RuAs$_4$ (P2$_1$/c)
functional: HSE06 hybrid DFT
calculated direct band gap: 0.96 eV
calculated band gap with SOC: 0.73 eV

Cu2CdSiSe2S2 (C2)
functional: r2SCAN meta-GGA
remark: signs depend on the cell's orientation
linear EO (Pockels) coefficient r$_{41}$: 0.73 pm/V
linear EO (Pockels) coefficient r$_{22}$: 0.39 pm/V